Simulation summary

We ran DFT-PBEsol on RbBO2 (R-3c) and found that its unit-cell volume (hexagonal axes) is 1153 Å³ and its number of formula units Z is 18.